First-principles data

crystal, symmetry, functional, result
hexagonal Sc5Bi3S, No. 193, DFT (r2SCAN), Sc 3d orbital occupancy per atom 2.0; centre of gravity of the occupied Sc 3d states with respect to the Fermi energy -2.08 eV; Bi 6s orbital occupancy per atom 1.7; centre of gravity of the occupied Bi 6s states with respect to the Fermi energy -11.75 eV; Bi 6p orbital occupancy per atom 3.9; centre of gravity of the occupied Bi 6p states with respect to the Fermi energy -3.37 eV
FeCuSb6, C2/m, DFT (r2SCAN), Fe 3d orbital occupancy per atom 7.1; centre of gravity of the occupied Fe 3d states with respect to the Fermi energy -1.62 eV; Cu 3d orbital occupancy per atom 9.7; centre of gravity of the occupied Cu 3d states with respect to the Fermi energy -3.95 eV; Sb 5s orbital occupancy per atom 1.7; centre of gravity of the occupied Sb 5s states with respect to the Fermi energy -9.46 eV
rhombohedral Ti3V3Ga2, No. 155, DFT (r2SCAN), Ga 4p orbital occupancy per atom 2.8; centre of gravity of the occupied Ga 4p states with respect to the Fermi energy -2.67 eV
orthorhombic Cr2AsP, No. 59, DFT (r2SCAN), Cr 3d orbital occupancy per atom 5.0; centre of gravity of the occupied Cr 3d states with respect to the Fermi energy -2.80 eV; As 4s orbital occupancy per atom 1.6; centre of gravity of the occupied As 4s states with respect to the Fermi energy -11.63 eV; As 4p orbital occupancy per atom 3.8; centre of gravity of the occupied As 4p states with respect to the Fermi energy -3.71 eV
YbAtF, P4/nmm, r2SCAN+rVV10, Yb 5d orbital occupancy per atom 0.9; mean energy of the filled ytterbium 5d states measured from the valence band edge -6.12 eV; Yb 4f orbital occupancy per atom 13.9; mean energy of the filled ytterbium 4f states measured from the valence band edge -0.07 eV; At 6p orbital occupancy per atom 5.2; mean energy of the filled astatine 6p states measured from the valence band edge -4.44 eV
orthorhombic RbPdH, No. 63, DFT (r2SCAN), Rb 4p orbital occupancy per atom 6.0; mean energy of the filled rubidium 4p states measured from the valence band edge -11.50 eV; Pd 4d orbital occupancy per atom 9.6; mean energy of the filled palladium 4d states measured from the valence band edge -1.18 eV; H 1s orbital occupancy per atom 1.2; mean energy of the filled hydrogen 1s states measured from the valence band edge -4.28 eV
monoclinic La3Fe2Sn4, No. 12, DFT (r2SCAN), Sn 5s orbital occupancy per atom 1.4; centre of gravity of the occupied Sn 5s states with respect to the Fermi energy -7.46 eV; Sn 5p orbital occupancy per atom 2.9; centre of gravity of the occupied Sn 5p states with respect to the Fermi energy -2.24 eV
tetragonal BaGe2As2, No. 105, r2SCAN+rVV10, Ba 5p orbital occupancy per atom 6.0; mean energy of the filled barium 5p states measured from the valence band edge -13.86 eV; Ge 4s orbital occupancy per atom 1.3; mean energy of the filled germanium 4s states measured from the valence band edge -9.29 eV; Ge 4p orbital occupancy per atom 2.6; As 4s orbital occupancy per atom 1.7